## BaGa2Te2S2 (space group Cccm, no. 66), evaluated at temperature T = 300 K
r²SCAN+rVV10 results
κ_lat (a axis): 2.4 W/mK
LTC along the b-axis: 1.2 W/mK
lattice thermal conductivity along the c axis: 0.96 W/mK

## Li5GaGe2O8 (space group P21, no. 4)
r²SCAN + SOC results
valence-band spin-splitting energy: 0.00 meV
conduction-band spin splitting: 0.00 meV

## InMoN2 (space group P-31m)
DFT (r2SCAN) results
formation energy from the elements: -0.30 eV atom⁻¹

## SrGa4O7 (space group C2/c)
hybrid DFT (HSE06) results
net spin moment: 0.00 μ_B/atom

## ordered Mg0.5Zn0.5O (space group Pmc21, no. 26), evaluated at temperature T = 300 K
DFT (r2SCAN) results
third-order anharmonic force in classically sampled thermal configurations as a percent of the harmonic force: 21
percentage of the inverse lifetime of heat-carrying phonons due to four-phonon collisions: 6
Wigner coherence term as a percentage of total κL: 1

## amorphous cobalt-nickel-boron (57 at.% Co, 10 at.% Ni and 33 at.% B)
DFT (r2SCAN) results
remark: a learned potential made the glass
mass density: 7.954 g/cm^3
average coordination number: 11.75
mean bond length: 2.326 Å
energy of formation from the elements: -0.030 eV atom⁻¹

## ZnIn2SeS3 (space group Cm, no. 8)
hybrid DFT (HSE06) results
computed Eg (direct): 2.245 eV

## ordered Hf1.5Zr1.5CP (space group Cm, no. 8)
WC results
computed band gap: 0.00 eV